[PBE] cubic caesium lead chloride: unit cell volume = 188.3 Å³, number of formula units Z = 1, volume per atom = 37.66 Å³
[r²SCAN] rhombohedral In7As2Bi5 (space group R3m, #160): cell volume (hexagonal axes, 42 atoms) = 1493 Å³
[PBEsol] Rb4ZrSe4 (space group P-43m): unit cell volume (Z = 1) = 332.0 Å³
[HSE06] Nb5Co (space group Cmmm): unit-cell volume (12 atoms) = 197.9 Å³
[MS-PBEl] tetragonal Ba2Pt3AgSn4 (space group P-4m2, #115): unit cell volume (Z = 1) = 244.7 Å³
[WC] hexagonal tricesium antimonide (space group P6_3/mmc, #194): volume of the conventional unit cell (Z = 2) = 375.2 Å³, volume per atom = 46.90 Å³
[PBEsol] monoclinic Cu2CdSnS2Se2 (space group Pc, #7): unit-cell volume = 357.5 Å³, number of formula units Z = 2
[LDA] cubic Ti7AlN2 (space group Fm-3m, #225): volume of the unit cell (40 atoms) = 543.6 Å³
[r²SCAN] Sc3Tl (space group Pm-3m): unit cell volume = 92.52 Å³, number of atoms in the cell = 4
[PET-MAD-S 1.6+D3(BJ) (machine-learned potential)] BaPbF4 (space group P4/nmm): unit-cell volume (12 atoms) = 207.8 Å³
[r²SCAN] orthorhombic Eu3B2N4 (space group Immm, #71): unit-cell volume = 265.7 Å³, number of atoms in the cell = 18
[PBE0] RbSc2NbO6 (space group R-3): unit cell volume (hexagonal axes, Z = 3) = 516.9 Å³
[r²SCAN] NbPd3Te (space group Pmmm): volume of the conventional unit cell (Z = 4) = 390.8 Å³
[PET-OMAD-S+D3(BJ) (machine-learned potential)] monoclinic LaO2 (space group C2/m, #12) (remark: doubtful: it relaxed to a cell whose proportions differ from the given one's by over 8%): unit cell volume = 191.1 Å³, number of formula units Z = 4
[HSE06] triclinic Na4In4As3P (space group P1, #1): unit-cell volume = 319.5 Å³, number of formula units Z = 1
[rVV10] orthorhombic lithium orthothiogermanate (space group Pnma, #62): unit cell volume = 673.6 Å³, number of atoms in the cell = 36, volume per atom = 18.71 Å³
[r²SCAN] Cu2MnZrSe4 (space group Fmm2): unit cell volume = 756.2 Å³, number of formula units Z = 4, volume per atom = 23.63 Å³
[r2SCAN+rVV10] rhombohedral Tl4Bi3SbSe8 (space group R-3m, #166): unit cell volume (hexagonal axes) = 1400 Å³, number of atoms in the cell = 48, volume per atom = 29.16 Å³
[r²SCAN] CrFeBe4 (space group F-43m): unit cell volume (Z = 4) = 215.5 Å³
[r2SCAN+rVV10] CaZn2O3 (space group Imm2): unit-cell volume = 158.5 Å³, number of atoms in the cell = 12
[EAM (force field)] tetragonal CoPt8 (space group I4/mmm, #139): unit cell volume = 262.0 Å³, number of formula units Z = 2
[PET-OMAD-S (machine-learned potential)] orthorhombic Ga4InSb5 (space group Imm2, #44): volume of the conventional unit cell = 593.3 Å³, number of formula units Z = 2, volume per atom = 29.66 Å³
[r²SCAN] tetragonal Hf2Sb (space group I4/mmm, #139): conventional cell volume = 524.9 Å³, number of formula units Z = 8
[PET-OMat-S (machine-learned potential)] MgPd2Cu (space group Fm-3m): unit cell volume (Z = 4) = 234.2 Å³